Task: estimate the r2SCAN+U result for LiLa2MnO6 (P21/c).
Answer: largest atomic magnetic moment 2.52 Bohr magnetons, magnetization 0.20 T, unsigned degree of spin polarisation at E$_{F}$ 100 % and E(lowest non-FM order) − E(FM) 26 meV per magnetic atom